Simulation summary

Crystal, Symmetry, Theory, Result
InAl₃As₂P₂, "Pmm2, no. 25", GFN1-xTB (tight binding), unit cell volume 180.6 Å³; number of formula units Z 1
KTlHgCl₄, "P2₁/m, no. 11", r²SCAN+rVV10, unit cell volume 416.1 Å³; number of formula units Z 2
AgAu₅Ga₂Bi₂, "P3m1, no. 156", PET-OMat-S (machine-learned potential), unit cell volume (10 atoms) 234.8 Å³
MgCd₂Zn₃Te₆, "P3m1, no. 156", mBEEF, unit cell volume 381.5 Å³; number of formula units Z 1
Ni₂PdIn₂, "P3m1, no. 156", HSE, unit cell volume (Z = 1) 82.29 Å³
SiSn, "R3m, no. 160", GGA-PBE, unit cell volume (hexagonal axes) 832.1 Å³; number of formula units Z 15
bcc Ta, -, r²SCAN, unit cell volume 36.29 Å³; number of atoms in the cell 2
Pt6InAl, P4/mmm, HISS+SOC, unit cell volume 121.2 Å³; number of formula units Z 1; volume per atom 15.15 Å³
Sc3Co11B4, P6/mmm, r²SCAN, unit cell volume 200.2 Å³; number of formula units Z 1
CoAl5, P4/mmm, r²SCAN+rVV10, unit cell volume 86.24 Å³; number of atoms in the cell 6; volume per atom 14.37 Å³
Lu2O3, Ia-3, r²SCAN0, unit cell volume (80 atoms) 1109 Å³; volume per atom 13.86 Å³
Sr₂ZnI₆, "C2/m, no. 12", r²SCAN+rVV10, unit cell volume 658.3 Å³; number of atoms in the cell 18
ordered Cs₀.₅Rb₁.₅HgPb, "Pm, no. 6", r²SCAN, unit cell volume 354.6 Å³; number of atoms in the cell 8; volume per atom 44.33 Å³
BaZnS₂, "P3₁21, no. 152", r²SCAN, unit cell volume 325.3 Å³; number of atoms in the cell 12
Au₈Mg₃, "C2/m, no. 12", PET-OMat-S (machine-learned potential), unit cell volume (Z = 2) 391.2 Å³
NiIn4Ag, P4/mmm, r²SCAN, unit cell volume (6 atoms) 123.8 Å³
L12 TiPd₃, -, r²SCAN+rVV10, unit cell volume (4 atoms) 58.34 Å³
tetragonal AgGaS₂, -, HSE, unit cell volume (Z = 4) 346.9 Å³; volume per atom 21.68 Å³
Mg₆CuSn, "Amm2, no. 38", GGA-PBE, unit cell volume (Z = 2) 340.8 Å³
MoIr₂, "Pnma, no. 62", r²SCAN, unit cell volume (12 atoms) 174.4 Å³
Ag3F8, Cmce, r²SCAN, unit cell volume (44 atoms) 590.5 Å³
Na₂CrO₄, "Cmcm, no. 63", r²SCAN, unit cell volume (Z = 4) 379.3 Å³; volume per atom 13.55 Å³
Li₂CuTaS₄, "Pc, no. 7", PET-MAD-S 1.6 (machine-learned potential), unit cell volume 330.1 Å³; number of formula units Z 2; volume per atom 20.63 Å³
Hf₂Rh₂BiSb, "Pm, no. 6", r²SCAN, unit cell volume 505.4 Å³; number of formula units Z 4
Ta₄V₂N₃, "C2/m, no. 12", GGA-PBEsol, unit cell volume 219.1 Å³; number of atoms in the cell 18
Pt₅Au, "Cmmm, no. 65", EAM (force field), unit cell volume 184.3 Å³; number of atoms in the cell 12
Cu₃ZnTi₂₄Se₄₈I, "Pm, no. 6", r²SCAN+rVV10, unit cell volume (Z = 1) 1850 Å³
wulfenite (PbMoO₄), "I4₁/a, no. 88", GGA-PBE, unit cell volume 373.7 Å³; number of atoms in the cell 24
La6Ir3Ga, Amm2, r²SCAN, unit cell volume (20 atoms) 532.8 Å³
Hf₃NbAl₂, "P3̄m1, no. 164", GGA-PBEsol, unit cell volume 111.8 Å³; number of formula units Z 1
Ca₂IrN₂, "I4/mmm, no. 139", r²SCAN, unit cell volume 160.6 Å³; number of formula units Z 2
YCo₂Al₂B, "P4/mmm, no. 123", r²SCAN, unit cell volume (6 atoms) 84.60 Å³; volume per atom 14.10 Å³